We ran DFT (PBEsol) on a Se(As) center in NaCl-type InAs (on 1 of 16 sublattice sites) and found that its energy of substitution is -1.08 eV.

When a Li(Ga) center in rhombohedral GaZr₂C (R3m) (on 1 of 7 sublattice sites) is calculated with HSE06 hybrid DFT, the energy of substitution is 2.06 eV.

When a Si(Ge) center (site 4 of 12) in monoclinic ordered Sn₀.₂₅Ge₀.₇₅ (Cm) (on 1 of 36 sublattice sites) is calculated with HSE06 hybrid DFT (remark: doubtful: it includes the strain energy of another functional's geometry), the energy of substitution is 0.14 eV.

We ran DFT (PBEsol) on a Ta(Nb) center in trigonal Nb₂ZrK₃O₉ (P3̄m1) (on 1 of 6 sublattice sites) (remark: doubtful: two programs disagree under PBEsol) and found that its energy of substitution is -0.71 eV.

We ran r2SCAN+SOC on a Lu(Sc) center (next to 4 Cu, 7 Ga and 4 Sc) in orthorhombic Ga₃Cu₂Sc₃ (Cmcm) (on 1 of 18 sublattice sites) (remark: doubtful: it includes the strain energy of another functional's geometry) and found that its energy of substitution is 0.02 eV.

We ran DFT (PBEsol) on an As(Si) center (site 2 of 3) in trigonal CoSi₄ (P3₁21) (on 1 of 24 sublattice sites) and found that its energy of substitution is 0.29 eV.

We ran PET-OMat-S (machine-learned potential) on a Ta(Zr) center in C15 Mo₂Zr (Fd3̄m) (on 1 of 8 sublattice sites) and found that its energy of substitution is 0.44 eV.

We ran r2SCAN meta-GGA on a Zn(In) center (next to 4 In, 4 Mg and 4 Y) in monoclinic In₃YMg₂ (C2/m) (on 1 of 18 sublattice sites) and found that its energy of substitution is 0.52 eV.